Simulation summary

* Mg4ZrScFe2Rh8 [I4/mmm]: PET-OMat-S (machine-learned potential) unit cell volume (32 atoms) 484.6 Å³, volume per atom 15.14 Å³
* Ga2AsSb [P3m1]: SevenNet-l3i5 (machine-learned potential) cell volume 106.7 Å³, number of formula units Z 1
* YRh4Cd [P63mc]: r²SCAN conventional cell volume (12 atoms) 201.8 Å³, volume per atom 16.82 Å³
* Th5Sn3B [P63/mcm]: r²SCAN volume of the conventional unit cell 509.6 Å³, number of atoms in the cell 18
* V2MoO6 [P-31m]: HSE06 volume of the conventional unit cell (9 atoms) 90.90 Å³
* AuSbAs [P3m1]: GGA-PBEsol unit cell volume (3 atoms) 64.46 Å³
* ThTi2N4 [P2/c]: r²SCAN cell volume (14 atoms) 186.2 Å³, volume per atom 13.30 Å³
* Sr2CuAlO4 [P4/mmm]: r²SCAN conventional cell volume 109.0 Å³, number of atoms in the cell 8, volume per atom 13.62 Å³
* magnesium telluride (MgTe) [R3m]: PBEsol+D3(BJ) unit cell volume (hexagonal axes) 582.9 Å³, number of atoms in the cell 18
* Ru2InSn [P4/mmm]: GGA-PBEsol unit cell volume 64.58 Å³, number of atoms in the cell 4
* YAl3O6 [R3]: r2SCAN+D3(BJ) unit cell volume (hexagonal axes) 285.2 Å³, number of formula units Z 3
* BePb3S4 [R-3m]: PET-OMAD-S (machine-learned potential) volume of the unit cell (hexagonal axes) 520.6 Å³, number of atoms in the cell 24
* CoAg2 [Fm-3m]: SevenNet-0 (machine-learned potential) unit cell volume (Z = 4) 221.3 Å³
* Sn2Ge3 [R3m]: rev-vdW-DF2 cell volume V (hexagonal axes) 857.9 Å³, number of formula units Z 6
* GaRhF6 [C2/m]: r²SCAN conventional cell volume (Z = 6) 657.6 Å³
* Ce3Ti2N6 [I4/mmm]: r²SCAN conventional cell volume (22 atoms) 298.5 Å³, volume per atom 13.57 Å³